| formula | symmetry | method | result |
|---|---|---|---|
| monoclinic Co3 Fe2 Ga1 | #12 | HSE06 | volume of the conventional unit cell (12 atoms) 146.3 Å³ |
| AlSc2In | Cmcm | r2SCAN+rVV10+SOC | conventional cell volume 329.2 Å³; number of formula units Z 4 |
| K2TeSe2 | Cmc21 | r2SCAN+rVV10 | unit cell volume (Z = 4) 626.0 Å³ |
| orthorhombic Cu2 Ga1 La2 | #65 | r2SCAN | cell volume 225.2 Å³; number of atoms in the cell 10 |
| BiNbO4 | P-1 | PET-OMat-S (machine-learned potential) | unit cell volume (24 atoms) 341.2 Å³ |
| Hg4ZnSe4Te | Imm2 | r2SCAN | cell volume V 585.5 Å³; number of formula units Z 2; volume per atom 29.28 Å³ |
| wurtzite GaP | #186 | PBEsol | unit cell volume (4 atoms) 80.33 Å³ |
| tetragonal Cl1 F1 Yb1 | #129 | PBE | unit cell volume 107.7 Å³; number of formula units Z 2 |
| monoclinic Pd1 Si4 Ti2 Zr1 | #6 | PET-OMat-S (machine-learned potential) | unit-cell volume 126.9 Å³; number of formula units Z 1 |
| monoclinic Hf4 K2 Mo3 O24 Si3 | #5 | r2SCAN | conventional cell volume (Z = 2) 1193 Å³; volume per atom 16.57 Å³ |
| triclinic Cs1 Ga1 Ge1 S3 Se1 | #1 | PET-OMat-S+D3(BJ) (machine-learned potential) | volume of the conventional unit cell 205.2 Å³; number of atoms in the cell 7 |
| Si4GeCSn2 | Cm | r2SCAN | unit-cell volume 333.4 Å³; number of formula units Z 2; volume per atom 20.84 Å³ |